Computed values

Formula	Space group	Theory	Remark	Magnetic moment per formula unit [μB]
ZnInGaTe4	I-4	HSE06+D3	-	0.00
Y4O4S3	Amm2	r²SCAN	-	0.00
Y3Si2As	Pmmn	r²SCAN	-	0.00
Ra3Pd8	P-4m2	r²SCAN	-	0.00
Hf2AgCd	P4/nmm	r²SCAN	-	0.00
V2OsC	P6_3/mmc	r²SCAN	-	0.00
MnAuGa	P6_3/mmc	HSE06	other calculations of this phase find no net moment	4.39
Mn2SnS6	C2/m	r2SCAN+rVV10	other calculations of this phase find no net moment	6.00
Fe2CoPt2Mn2Ni	C2/m	RPBE	another spin order may be lower	15.63
TaMnPt2	P4/mmm	r²SCAN	-	0.00
LiV2O5	Pmmn	r2SCAN+rVV10	another spin order may be lower	1.00
Ca2CoCuN	P4/mmm	r²SCAN	-	0.00
Cr2HfZrN4	Cmmm	HSEsol	another spin order may be lower	6.44
FeCrTeO6	P4_2nm	r2SCAN+U	-	2.00
MnPtO4	P2/m	r²SCAN	-	0.00
Ti2V2W3	R-3m	r²SCAN	-	3.23